First-principles data

Formula	Symmetry	Method	Distance to the convex hull [meV per atom]	E_coh [eV per atom]	N(E_F) [per eV per atom]	Sommerfeld constant without mass enhancement [mJ/(mol K²)]	D_calc [g/cm³]
Co2Ni5Pd2	C2/m	DFT (r2SCAN)	62	4.50	1.00	21.24	9.87